Calculated properties

- tetragonal Pd₆SnTe₂ (palladium tin telluride) in I4mm, No. 107, recoil-free γ-ray resonance absorption by tin-119: r2SCAN isomer shift at Sn nuclei (CaSnO₃ or SnO₂ standard) 1.59 mm/s, quadrupole splitting (QS) at the Sn site 0.28 mm/s, principal EFG component V_zz at the Sn site -3.33 ×10²¹ V/m², quadrupole asymmetry parameter for tin 0.00
- Ag2BeSnS4 in I-4, 119Sn Mössbauer spectrum: r2SCAN isomer shift at Sn nuclei (CaSnO₃ or SnO₂ standard) 1.43 mm/s, quadrupole splitting (QS) at the Sn site 0.11 mm/s, principal EFG component V_zz at the Sn site -1.33 ×10²¹ V/m², quadrupole asymmetry parameter for tin 0.00
- Sc2Cu2Sn in Cmmm, 119Sn Mössbauer spectrum: r2SCAN isomer shift at Sn nuclei (CaSnO₃ or SnO₂ standard) 1.77 mm/s, quadrupole splitting (QS) at the Sn site -1.36 mm/s, principal EFG component V_zz at the Sn site 16.4 ×10²¹ V/m², quadrupole asymmetry parameter for tin 0.10
- tetragonal Tl₂CdSnSe₄ (thallium cadmium tin selenide) in I4̄2m, No. 121, recoil-free γ-ray resonance absorption by tin-119: r²SCAN+rVV10 isomer shift at Sn nuclei (CaSnO₃ or SnO₂ standard) 1.59 mm/s, quadrupole splitting (QS) at the Sn site 0.15 mm/s, principal EFG component V_zz at the Sn site -1.83 ×10²¹ V/m², quadrupole asymmetry parameter for tin 0.00